Computed values

| Formula | Symmetry | Case | Theory | Result |
|---|---|---|---|---|
| YPt<sub>4</sub>In<sub>4</sub> | No. 194 | - | r2SCAN meta-GGA | 4d-projected local density of states at the Fermi level per eV per yttrium atom 0.42; 5d-projected local density of states at the Fermi level per eV per platinum atom 0.21; 5s-projected local density of states at the Fermi level per eV per indium atom 0.054; 5p-projected local density of states at the Fermi level per eV per indium atom 0.38 |
| InAlVF<sub>6</sub>(11-20) | No. 149 | outermost layer F, subsurface F | r2SCAN+U | specific surface energy 0.58 J/m² |
| BaMgZn2Si2 | P-3m1 | - | r2SCAN meta-GGA | C11 139 GPa; C12 37.5 GPa; C13 30.4 GPa; C33 75.1 GPa; C44 33.3 GPa; C14 19.9 GPa |
| Mg4IrZn | I4/mcm | - | r2SCAN meta-GGA | average atomic basin volume of magnesium from Bader analysis 9.3 Å³; average atomic basin volume of iridium from Bader analysis 46.2 Å³; average atomic basin volume of zinc from Bader analysis 31.4 Å³ |
| MgAgCu<sub>2</sub> | No. 123 | - | HISS | mean density of states in a window of roughly ±0.2 eV centred on E<sub>F</sub> 0.222 states/eV per atom; Fermi-surface average of v<sub>F</sub> 14.16 10⁵ m/s |
| Li3Ni2H7 | I4/mmm | - | r2SCAN meta-GGA | net magnetic moment μ 0.00 μB per atom |
| Sc<sub>12</sub>Co<sub>6</sub>Zn | No. 204 | - | r2SCAN+SOC | orbital magnetic moment of scandium with spins along the a axis -0.003 μ_B; orbital magnetic moment of cobalt with spins along the a axis 0.032 μ_B |
| Zr<sub>6</sub>WPt | No. 139 | at a pressure of 3 GPa | r2SCAN meta-GGA | mean density of states in a window of roughly ±0.2 eV centred on E<sub>F</sub> 0.991 states/eV per atom |
| TiTa3Nb2 | Cmmm | - | r2SCAN meta-GGA | modulus of rigidity 43 GPa; Young's modulus 119 GPa |
| K<sub>3</sub>LiU<sub>2</sub>Te<sub>6</sub> | No. 12 | - | r2SCAN+rVV10 | K 3p orbital occupancy per atom 6.0; normalized first moment of the occupied K 3p projected density of states about E<sub>F</sub> -14.27 eV; U 6d orbital occupancy per atom 2.4; U 5f orbital occupancy per atom 2.9; normalized first moment of the occupied U 5f projected density of states about E<sub>F</sub> -0.85 eV; Te 5s orbital occupancy per atom 1.7 |
| HfSnS<sub>3</sub>Se | No. 8 | - | HSE06+D3(BJ) | theoretical minimum direct energy gap 1.181 eV |
| Ti3Pt5 | P4/mmm | - | BEEF-vdW | ΔE<sub>f</sub> -0.86 eV/atom |